Fe2 Rh3 V1 (space group Cmmm, No. 65); r2SCAN + SOC; V orbital moment for magnetization along the c axis: -0.001 μB; orbital magnetic moment of vanadium with spins along the a axis: -0.013 μB